Simulation summary

crystal  symmetry  functional  result
cubic BaPbO3  Pm-3m  LAK  volume of the conventional unit cell 82.03 Å³; number of formula units Z 1
ScZrSi  P4/nmm  r²SCAN  volume of the conventional unit cell 123.0 Å³; number of atoms in the cell 6
TiNbO4  Pmn2_1  SevenNet-l3i5 (machine-learned potential)  volume of the conventional unit cell (12 atoms) 137.8 Å³; volume per atom 11.48 Å³
Sn2VO3(BO3)  P-1  r2SCAN+rVV10  volume of the conventional unit cell 943.2 Å³; number of atoms in the cell 80
niobium trialuminide  Pm-3m  LDA  volume of the conventional unit cell 60.78 Å³; number of formula units Z 1
hexagonal strontium manganite  P6_3/mmc  PBE0  volume of the conventional unit cell 231.2 Å³; number of atoms in the cell 20
Y2HfAs3  P-3m1  rev-vdW-DF2  volume of the conventional unit cell (Z = 1) 136.1 Å³
NbSe2I2  C2/m  r2SCAN+D4  volume of the conventional unit cell 617.4 Å³; number of atoms in the cell 20
LiYMo2O8  I-4  r²SCAN  volume of the conventional unit cell 291.6 Å³; number of formula units Z 2
zinc diarsenide  I4_122  r²SCAN  volume of the conventional unit cell (Z = 4) 257.4 Å³
titanium carbide  P6_3/mmc  GFN1-xTB (tight binding)  volume of the conventional unit cell (4 atoms) 41.73 Å³
Cd3Hg2Te5  Imm2  LDA  volume of the conventional unit cell 673.9 Å³; number of formula units Z 2
Ba3Sr4O7  Immm  r²SCAN  volume of the conventional unit cell 531.4 Å³; number of atoms in the cell 28
ZrWSi  Ima2  MACE-MPA-0 (machine-learned potential)  volume of the conventional unit cell 197.9 Å³; number of atoms in the cell 12
AuZnGa  P-62m  GGA-PBEsol  volume of the conventional unit cell 147.1 Å³; number of atoms in the cell 9
Cu2MnZrS4  Fmm2  GGA-PBEsol  volume of the conventional unit cell (32 atoms) 621.0 Å³